Calculated properties

At the r²SCAN+rVV10 level, rhombohedral Pb4Te3S (space group R-3m) shows a total magnetic moment per formula unit of 0.00 μB. At the r²SCAN level, orthorhombic Ba2Fe3AgO6 (space group Fmmm) shows a total magnetic moment per formula unit of 0.00 Bohr magnetons. At the GGA-PBEsol level, tetragonal Co3RuAl2 (space group P4mm) (remark: another spin order may be lower) shows a M_tot of 4.66 μB per formula unit. According to r²SCAN+rVV10, monoclinic Na3PaO4 (space group P2/c) has a total magnetic moment of 0.00 μB per formula unit. According to r²SCAN+U, α-copper(II) orthovanadate has a total spin moment of 0.00 μB per formula unit. At the HSE level, hexagonal FeCo4Pd (space group P6/mmm) (remark: another spin order may be lower) shows a total magnetic moment of 11.16 μB per formula unit. According to r²SCAN+rVV10, orthorhombic BiRh3S6 (space group Pca2_1) has a total spin moment of 0.00 μB/formula unit. At the r²SCAN level, Zr5AgPb3 (space group P63/mcm) (remark: the magnetic order is undecided) shows a net moment of 0.29 μB/formula unit. At the r²SCAN+rVV10 level, monoclinic Na2TeI2Cl4 (space group C2/m) shows a total magnetic moment per formula unit of 0.00 Bohr magnetons. At the HSE level, tetragonal Mn7PdN2 (space group P4/mmm) (remark: not the ground state; doubtful) shows a M_tot of 12.56 μB per formula unit. According to HSE, MnHgBr2 (space group C2/m) has a net moment of 0.00 μB/formula unit. According to r²SCAN, monoclinic Sr2CaH6 (space group P2_1/c) has a net magnetic moment of 0.00 μB per formula unit.